Calculated properties

Task: estimate the PET-OMat-S (machine-learned potential) result for a (110)-oriented surface of AuSn (space group P4/mmm) (4.9 Å film).
Answer: surface energy σ 0.41 J/m^2